Mg7Zn16BiAs16 (C2/m)
functional: r²SCANh
unit-cell volume: 1554 Å³
number of atoms in the cell: 80
volume per atom: 19.43 Å³

SrYAgS3 (Pnma)
functional: r²SCAN
unit-cell volume (24 atoms): 564.2 Å³

Y4Te2Se (R-3m)
functional: r²SCAN
unit-cell volume (hexagonal axes, Z = 3): 609.8 Å³
volume per atom: 29.04 Å³

Ti3N2 (Pnma)
functional: r²SCAN
unit-cell volume (20 atoms): 225.4 Å³

NbFeB (P-62m)
functional: r²SCAN
unit-cell volume (9 atoms): 100.1 Å³

TiWN2 (Pmm2)
functional: GGA-PBE
unit-cell volume: 39.72 Å³
number of formula units Z: 1

Fe10GaAl5 (I422)
functional: r²SCAN
unit-cell volume: 404.2 Å³
number of formula units Z: 2

Cu2SnS3 (Cc)
functional: PET-OMat-S+D3(BJ) (machine-learned potential)
unit-cell volume (Z = 4): 470.1 Å³
volume per atom: 19.59 Å³

ordered ZnS0.25Se0.5Te0.25 (P3m1)
functional: r²SCAN
unit-cell volume (8 atoms): 186.7 Å³

Ti3Be7Si2 (Cm)
functional: r²SCAN
unit-cell volume (Z = 2): 257.0 Å³

CaFeO(AsO4) (P212121)
functional: r²SCAN+U
unit-cell volume: 401.9 Å³
number of formula units Z: 4

NbNi2Si2 (Fmmm)
functional: r²SCAN
unit-cell volume: 255.2 Å³
number of formula units Z: 4

CaLaAuGa (F-43m)
functional: PET-OMat-S (machine-learned potential)
unit-cell volume: 415.0 Å³
number of formula units Z: 4

MgAl2O4 (P2/c)
functional: r²SCAN
unit-cell volume: 259.6 Å³
number of atoms in the cell: 28

BAs (Fmm2)
functional: rev-vdW-DF2
unit-cell volume (8 atoms): 150.6 Å³

ordered Sn0.5Si0.5O2 (P-6m2)
functional: GGA-PBEsol
unit-cell volume: 269.0 Å³
number of atoms in the cell: 12
volume per atom: 22.42 Å³

Pt10CoNi (P2/m)
functional: HSE
remark: not the ground state
unit-cell volume: 180.1 Å³
number of atoms in the cell: 12

ordered ZnAlSi0.5Ge0.5O4F (C2)
functional: MS1
unit-cell volume: 332.0 Å³
number of atoms in the cell: 32
volume per atom: 10.37 Å³

ScMgCo4B4 (P21/m)
functional: r²SCAN
unit-cell volume: 197.0 Å³
number of formula units Z: 2

MnB2 (P6/mmm)
functional: PW91
remark: not the ground state
unit-cell volume (Z = 1): 22.81 Å³

Pb2TiSnO6 (Fm-3m)
functional: GGA-PBEsol
unit-cell volume (40 atoms): 510.4 Å³
volume per atom: 12.76 Å³

Sr2Ni(PO4)2 (P2_1/c)
functional: r²SCAN+U
unit-cell volume (Z = 6): 1044 Å³

MnCrSe2Br (Pnma)
functional: r²SCAN
unit-cell volume: 453.8 Å³
number of formula units Z: 4
volume per atom: 22.69 Å³

WTiO4 (Cmmm)
functional: CHGNet 0.3.0 (machine-learned potential)
remark: doubtful: it relaxed to a cell whose proportions differ from the given one's by over 8%
unit-cell volume: 138.5 Å³
number of formula units Z: 2

LiZnInSe3 (P1)
functional: HSE
unit-cell volume: 151.1 Å³
number of formula units Z: 1

TiVGe4 (F222)
functional: r²SCAN+SOC
unit-cell volume (24 atoms): 362.9 Å³

ordered TiRhGa0.5Al0.5 (P-6m2)
functional: GGA-PBEsol
unit-cell volume (6 atoms): 85.99 Å³

VFe2C (Pna2_1)
functional: GGA-PBEsol
unit-cell volume (16 atoms): 148.1 Å³

B19 TiAu (Pmma)
functional: HSE
unit-cell volume (4 atoms): 67.70 Å³
volume per atom: 16.92 Å³

LaCoCd5 (P4/mmm)
functional: HSE
unit-cell volume (7 atoms): 173.1 Å³

Ta3V2CN4 (P3m1)
functional: DFT-LDA
unit-cell volume: 97.71 Å³
number of formula units Z: 1

Ag2CuBi3 (P3m1)
functional: r²SCAN
unit-cell volume (Z = 1): 146.6 Å³